With PBEsol, harmonic, we obtain for LuOCl (P4/nmm) a lowest non-acoustic phonon frequency at Γ using the PBEsol functional (negative values denote imaginary modes) of 83 cm⁻¹, a highest Γ-point phonon frequency without LO-TO splitting (PBEsol) of 548 cm⁻¹, a lowest phonon frequency at cell-doubling q-points (PBEsol, negative if imaginary) of 31 cm⁻¹, a GGA-PBEsol frequency of the leading phonon instability (negative, 0 if absent) of 0 cm⁻¹, a maximum lattice vibrational frequency at the PBEsol level of 619 cm⁻¹ and an average phonon frequency (PBEsol) of 251 cm⁻¹.
With PBEsol, harmonic, we obtain for hexagonal Y2O2S (P-3m1) a lowest non-acoustic phonon frequency at Γ using the PBEsol functional (negative values denote imaginary modes) of 141 cm⁻¹, a highest Γ-point phonon frequency without LO-TO splitting (PBEsol) of 460 cm⁻¹, a lowest phonon frequency at cell-doubling q-points (PBEsol, negative if imaginary) of 82 cm⁻¹, a GGA-PBEsol frequency of the leading phonon instability (negative, 0 if absent) of 0 cm⁻¹, a maximum lattice vibrational frequency at the PBEsol level of 559 cm⁻¹ and an average phonon frequency (PBEsol) of 287 cm⁻¹.
Calculations on delafossite platinum cobaltate (element: Pt) with PBEsol, harmonic yield a lowest non-acoustic phonon frequency at Γ using the PBEsol functional (negative values denote imaginary modes) of 162 cm⁻¹, a highest Γ-point phonon frequency without LO-TO splitting (PBEsol) of 709 cm⁻¹, a lowest phonon frequency at cell-doubling q-points (PBEsol, negative if imaginary) of 85 cm⁻¹, a GGA-PBEsol frequency of the leading phonon instability (negative, 0 if absent) of 0 cm⁻¹, a maximum lattice vibrational frequency at the PBEsol level of 712 cm⁻¹ and an average phonon frequency (PBEsol) of 415 cm⁻¹. Experimentally, it has a highest zone-centre phonon of 728 cm⁻¹ (delafossite, A1g, highest of Raman-active modes only, Raman scattering).
Calculations on Sr2PdO3 (Immm, orthorhombic) with PBEsol, harmonic yield a lowest non-acoustic phonon frequency at Γ using the PBEsol functional (negative values denote imaginary modes) of -135 cm⁻¹, a highest Γ-point phonon frequency without LO-TO splitting (PBEsol) of 645 cm⁻¹, a lowest phonon frequency at cell-doubling q-points (PBEsol, negative if imaginary) of -133 cm⁻¹, a GGA-PBEsol frequency of the leading phonon instability (negative, 0 if absent) of -135 cm⁻¹ and a maximum lattice vibrational frequency at the PBEsol level of 744 cm⁻¹.
Calculations on Mg4In4Sn (I4/mmm, tetragonal) with PBEsol, harmonic yield a lowest non-acoustic phonon frequency at Γ using the PBEsol functional (negative values denote imaginary modes) of 14 cm⁻¹, a highest Γ-point phonon frequency without LO-TO splitting (PBEsol) of 197 cm⁻¹, a lowest phonon frequency at cell-doubling q-points (PBEsol, negative if imaginary) of -2 cm⁻¹ and a maximum lattice vibrational frequency at the PBEsol level of 218 cm⁻¹.
Calculations on Heusler YMgZn2 with PBEsol, harmonic yield a lowest non-acoustic phonon frequency at Γ using the PBEsol functional (negative values denote imaginary modes) of 122 cm⁻¹, a highest Γ-point phonon frequency without LO-TO splitting (PBEsol) of 225 cm⁻¹, a lowest phonon frequency at cell-doubling q-points (PBEsol, negative if imaginary) of 61 cm⁻¹, a GGA-PBEsol frequency of the leading phonon instability (negative, 0 if absent) of 0 cm⁻¹, a maximum lattice vibrational frequency at the PBEsol level of 240 cm⁻¹ and an average phonon frequency (PBEsol) of 150 cm⁻¹.
With PBEsol, harmonic, we obtain for SrZnPF (P4/nmm, tetragonal) (element: Zn) a lowest non-acoustic phonon frequency at Γ using the PBEsol functional (negative values denote imaginary modes) of 78 cm⁻¹, a highest Γ-point phonon frequency without LO-TO splitting (PBEsol) of 332 cm⁻¹, a lowest phonon frequency at cell-doubling q-points (PBEsol, negative if imaginary) of 49 cm⁻¹, a GGA-PBEsol frequency of the leading phonon instability (negative, 0 if absent) of 0 cm⁻¹, a maximum lattice vibrational frequency at the PBEsol level of 382 cm⁻¹ and an average phonon frequency (PBEsol) of 191 cm⁻¹.
Calculations on LiMoB4 (P6/mmm, hexagonal) with PBEsol, harmonic yield a lowest non-acoustic phonon frequency at Γ using the PBEsol functional (negative values denote imaginary modes) of 250 cm⁻¹, a highest Γ-point phonon frequency without LO-TO splitting (PBEsol) of 904 cm⁻¹, a lowest phonon frequency at cell-doubling q-points (PBEsol, negative if imaginary) of 56 cm⁻¹, a GGA-PBEsol frequency of the leading phonon instability (negative, 0 if absent) of 0 cm⁻¹, a maximum lattice vibrational frequency at the PBEsol level of 928 cm⁻¹ and an average phonon frequency (PBEsol) of 501 cm⁻¹.
With PBEsol, harmonic, we obtain for Y2Ge3 (Immm, orthorhombic) a lowest non-acoustic phonon frequency at Γ using the PBEsol functional (negative values denote imaginary modes) of 89 cm⁻¹, a highest Γ-point phonon frequency without LO-TO splitting (PBEsol) of 241 cm⁻¹, a lowest phonon frequency at cell-doubling q-points (PBEsol, negative if imaginary) of -8 cm⁻¹ and a maximum lattice vibrational frequency at the PBEsol level of 241 cm⁻¹.
Calculations on Ni2MnO4 (Cmmm, orthorhombic) with PBEsol, harmonic yield a lowest non-acoustic phonon frequency at Γ using the PBEsol functional (negative values denote imaginary modes) of 149 cm⁻¹, a highest Γ-point phonon frequency without LO-TO splitting (PBEsol) of 587 cm⁻¹, a lowest phonon frequency at cell-doubling q-points (PBEsol, negative if imaginary) of 70 cm⁻¹, a GGA-PBEsol frequency of the leading phonon instability (negative, 0 if absent) of 0 cm⁻¹, a maximum lattice vibrational frequency at the PBEsol level of 594 cm⁻¹ and an average phonon frequency (PBEsol) of 349 cm⁻¹.
Calculations on RbLa2CuTeS3 (Cmcm) (element: Rb) with PBEsol, harmonic yield a lowest non-acoustic phonon frequency at Γ using the PBEsol functional (negative values denote imaginary modes) of 36 cm⁻¹, a highest Γ-point phonon frequency without LO-TO splitting (PBEsol) of 327 cm⁻¹, a lowest phonon frequency at cell-doubling q-points (PBEsol, negative if imaginary) of 22 cm⁻¹, a GGA-PBEsol frequency of the leading phonon instability (negative, 0 if absent) of 0 cm⁻¹, a maximum lattice vibrational frequency at the PBEsol level of 334 cm⁻¹ and an average phonon frequency (PBEsol) of 141 cm⁻¹.
With PBEsol, harmonic, we obtain for NaVMoO6 (P3) a lowest non-acoustic phonon frequency at Γ using the PBEsol functional (negative values denote imaginary modes) of 146 cm⁻¹, a highest Γ-point phonon frequency without LO-TO splitting (PBEsol) of 859 cm⁻¹, a lowest phonon frequency at cell-doubling q-points (PBEsol, negative if imaginary) of 46 cm⁻¹, a GGA-PBEsol frequency of the leading phonon instability (negative, 0 if absent) of 0 cm⁻¹, a maximum lattice vibrational frequency at the PBEsol level of 879 cm⁻¹ and an average phonon frequency (PBEsol) of 384 cm⁻¹.